Simulation summary

Calculations on InWO4 in Cmmm with r2SCAN+U yield an isochoric heat capacity CV at T = 50 K of 16.8 J/(mol K), an isochoric heat capacity CV at T = 100 K of 46.8 J/(mol K), an isochoric heat capacity CV at T = 200 K of 89.4 J/(mol K), an isochoric heat capacity CV at T = 298 K of 112.8 J/(mol K), an isochoric heat capacity CV at T = 600 K of 138.0 J/(mol K) and an isochoric heat capacity CV at T = 1000 K of 145.2 J/(mol K).
Calculations on Nb2V10Au3Hg in Pmmm (double counting: fixed, bands: r2scan, kelvin: 600) with r2SCAN+DMFT at 600 K with a fixed double counting yield a smaller of the magnetic-ion shares of the valence and conduction band edge states in DMFT, taken as 0 when no gap exists or a wide band sets it of 0.00 % and an electronic heat capacity coefficient by DMFT of 123 mJ/(mol K²).
With r2SCAN, we obtain for Cr3SiB4 in Pmmm a distance to the convex hull of 36 meV/atom, a cohesive energy of 5.30 eV per atom, a N(EF) of 0.31 per eV per atom, a bare linear specific-heat coefficient γb of 5.84 mJ/(mol K²) and a mass per unit volume of 5.65 g cm⁻³.
Calculations on KSr2BiF8 in I4/mmm with r2SCAN, quasi-harmonic to first order, at constant pressure, with the electrons' part, if any yield a r2SCAN-calculated heat capacity Cp at room temperature of 282 J/(mol K).
Calculations on Mg2NiIn2 in I41/amd with r2SCAN yield a distance to the convex hull of 63 meV/atom, a cohesive energy of 2.70 eV per atom, a N(EF) of 0.44 per eV per atom, a bare linear specific-heat coefficient γb of 5.25 mJ/(mol K²) and a mass per unit volume of 5.49 g cm⁻³.
With r2SCAN, we obtain for CaMg6Si2 in P4/mmm a distance to the convex hull of 66 meV/atom, a cohesive energy of 2.58 eV per atom, a N(EF) of 0.37 per eV per atom, a bare linear specific-heat coefficient γb of 7.83 mJ/(mol K²) and a mass per unit volume of 2.04 g cm⁻³.
With PBEsol+DMFT, we obtain for Sc3VCo4 in R-3m a γel of 48.400 mJ/(mol K²).
Calculations on TiTaNb2C2 in P3m1 with PBEsol+DMFT yield a γel of 10.968 mJ/(mol K²).
Calculations on Ba3In4Sn2 in C2/m with r2SCAN yield a distance to the convex hull of 18 meV/atom, a cohesive energy of 3.14 eV per atom, a N(EF) of 0.34 per eV per atom, a bare linear specific-heat coefficient γb of 7.20 mJ/(mol K²), a mass per unit volume of 5.77 g cm⁻³ and a formation energy with SOC of -0.673 eV per atom.
With r2SCAN, we obtain for Ni5Pd2Pt2 in C2/m a distance to the convex hull of 31 meV/atom, a cohesive energy of 4.81 eV per atom, a N(EF) of 1.09 per eV per atom, a bare linear specific-heat coefficient γb of 23.13 mJ/(mol K²), a mass per unit volume of 12.97 g cm⁻³ and a formation energy with SOC of -0.042 eV per atom.
Calculations on Sc3Ni3Zn in Cmcm with r2SCAN yield a distance to the convex hull of 23 meV/atom, a cohesive energy of 4.39 eV per atom, a N(EF) of 0.56 per eV per atom, a bare linear specific-heat coefficient γb of 9.31 mJ/(mol K²) and a mass per unit volume of 5.60 g cm⁻³.
With r2SCAN, we obtain for La3Pd4Al4 in Immm a distance to the convex hull of 0.0 meV/atom, a cohesive energy of 4.74 eV per atom, a N(EF) of 0.44 per eV per atom, a bare linear specific-heat coefficient γb of 11.3 mJ/(mol K²) and a mass per unit volume of 6.94 g cm⁻³.
Calculations on TaW3 in Fm-3m with r2SCAN yield a 300 K volume of 16.38 Å^3/atom, a mass density at room temperature of 18.56 g cm⁻³, a static-lattice bulk modulus of 290 GPa, a bulk modulus at 0 K of 289 GPa, a bulk modulus at room temperature of 286 GPa and a heat capacity at constant pressure (T = 300 K) of 96.4 J/(mol K).
Calculations on Ca3Rh2Ge7 in Cmmm with r2SCAN yield a distance to the convex hull of 103 meV/atom, a cohesive energy of 4.23 eV per atom, a N(EF) of 0.40 per eV per atom, a bare linear specific-heat coefficient γb of 11.4 mJ/(mol K²) and a mass per unit volume of 5.80 g cm⁻³.
With r2SCAN, we obtain for LaPt4Zn in P-6m2 a distance to the convex hull of 51 meV/atom, a cohesive energy of 5.55 eV per atom, a N(EF) of 0.63 per eV per atom, a bare linear specific-heat coefficient γb of 8.94 mJ/(mol K²), a mass per unit volume of 14.76 g cm⁻³ and a formation energy with SOC of -0.839 eV per atom.
Calculations on VRh2Pt in Ama2 with r2SCAN yield a distance to the convex hull of 1 meV/atom, a cohesive energy of 5.77 eV per atom, a N(EF) of 0.78 per eV per atom, a bare linear specific-heat coefficient γb of 7.32 mJ/(mol K²), a mass per unit volume of 13.6 g cm⁻³ and a formation energy with SOC of -0.465 eV per atom.
Calculations on B33 HfNi with PBEsol yield a lowest zone-centre optic mode frequency (negative when imaginary) of 94.19 cm⁻¹, an isotropically averaged linear thermal expansion coefficient (TEC) at room temperature of 8.250 ×10⁻⁶ K⁻¹, an overall Grueneisen parameter (T = 300 K) of 1.577, a Cp (300 K) of 49.22 J/(mol K) and a third-law entropy at 298.15 K of 74.20 J/(mol K).
With r2SCAN, we obtain for Fe3Ge in Pm-3m an isochoric heat capacity CV at T = 50 K of 16.0 J/(mol K), an isochoric heat capacity CV at T = 100 K of 53.2 J/(mol K), an isochoric heat capacity CV at T = 200 K of 83.6 J/(mol K), an isochoric heat capacity CV at T = 298 K of 92.0 J/(mol K), an isochoric heat capacity CV at T = 600 K of 97.6 J/(mol K) and an isochoric heat capacity CV at T = 1000 K of 99.2 J/(mol K).
With r2SCAN, we obtain for Ca4ScMg5 in P4/mmm a distance to the convex hull of 40 meV/atom, a cohesive energy of 2.15 eV per atom, a N(EF) of 0.77 per eV per atom, a bare linear specific-heat coefficient γb of 18.1 mJ/(mol K²) and a mass per unit volume of 1.84 g cm⁻³.
Calculations on Ti4CuZnN2 in P-6m2 with r2SCAN yield a distance to the convex hull of 79 meV/atom, a cohesive energy of 5.27 eV per atom, a N(EF) of 0.49 per eV per atom, a bare linear specific-heat coefficient γb of 9.20 mJ/(mol K²) and a mass per unit volume of 5.69 g cm⁻³.
Calculations on Sc2WO6 in P4_2/mnm with r2SCAN, quasi-harmonic to first order, at constant pressure, with the electrons' part, if any yield a r2SCAN-calculated heat capacity Cp at room temperature of 170.1 J/(mol K).
With r2SCAN, we obtain for CaPt3Ge in P4mm a distance to the convex hull of 0.0 meV/atom, a cohesive energy of 5.44 eV per atom, a N(EF) of 0.23 per eV per atom, a bare linear specific-heat coefficient γb of 2.75 mJ/(mol K²), a mass per unit volume of 12.53 g cm⁻³ and a formation energy with SOC of -0.801 eV per atom.
With PBEsol+DMFT, we obtain for VRuPtAu in Pmmm (-3% biaxial strain in the (100) plane) a γel of 21.044 mJ/(mol K²).
With r2SCAN, we obtain for Hf2RhPt5 in Pbam a distance to the convex hull of 0.0 meV/atom, a cohesive energy of 6.94 eV per atom, a N(EF) of 0.44 per eV per atom, a bare linear specific-heat coefficient γb of 8.32 mJ/(mol K²), a mass per unit volume of 18.79 g cm⁻³ and a formation energy with SOC of -1.101 eV per atom.
With PBEsol+DMFT, we obtain for the (110) surface of Ru2GeSi in Fm-3m (4.2 Å film) a γel of 9.504 mJ/(mol K²).
Calculations on LiPu2Cl8 in C2/m with r2SCAN+rVV10 yield a distance to the convex hull of 26 meV/atom, a cohesive energy of 4.03 eV per atom, a N(EF) of 0.51 per eV per atom, a bare linear specific-heat coefficient γb of 13.3 mJ/(mol K²), a mass per unit volume of 4.86 g cm⁻³ and a formation energy with SOC of -2.256 eV per atom.
Calculations on Mg3RuAg2In3 in P-62m with r2SCAN yield a distance to the convex hull of 53 meV/atom, a cohesive energy of 2.86 eV per atom, a N(EF) of 0.42 per eV per atom, a bare linear specific-heat coefficient γb of 8.82 mJ/(mol K²) and a mass per unit volume of 6.96 g cm⁻³.
With r2SCAN, we obtain for MnRh4AgGa2 in P4/mmm a distance to the convex hull of 104 meV/atom, a cohesive energy of 4.63 eV per atom, a N(EF) of 0.56 per eV per atom, a bare linear specific-heat coefficient γb of 10.56 mJ/(mol K²) and a mass per unit volume of 10.53 g cm⁻³.
Calculations on V6WCr2 in P-1 with r2SCAN yield a distance to the convex hull of 41 meV/atom, a cohesive energy of 4.76 eV per atom, a N(EF) of 1.02 per eV per atom, a bare linear specific-heat coefficient γb of 21.60 mJ/(mol K²), a mass per unit volume of 8.21 g cm⁻³ and a formation energy with SOC of 0.018 eV per atom.
With r2SCAN, we obtain for PdPt4Zn2 in R-3m a distance to the convex hull of 62 meV/atom, a cohesive energy of 4.60 eV per atom, a N(EF) of 0.58 per eV per atom, a bare linear specific-heat coefficient γb of 9.52 mJ/(mol K²), a mass per unit volume of 16.41 g cm⁻³ and a formation energy with SOC of -0.326 eV per atom.
With PBEsol, we obtain for ScAl3Ir4 in Im-3m an isotropically averaged linear thermal expansion coefficient (TEC) at room temperature of 7.828 ×10⁻⁶ K⁻¹, an overall Grueneisen parameter (T = 300 K) of 2.022, a Cp (300 K) of 182.88 J/(mol K) and a third-law entropy at 298.15 K of 221.68 J/(mol K).
With r2SCAN, we obtain for Fe3Pd5 in Cmmm an isochoric heat capacity CV at T = 50 K of 59.2 J/(mol K), an isochoric heat capacity CV at T = 100 K of 134.4 J/(mol K), an isochoric heat capacity CV at T = 200 K of 179.2 J/(mol K), an isochoric heat capacity CV at T = 298 K of 189.6 J/(mol K), an isochoric heat capacity CV at T = 600 K of 196.8 J/(mol K) and an isochoric heat capacity CV at T = 1000 K of 198.4 J/(mol K).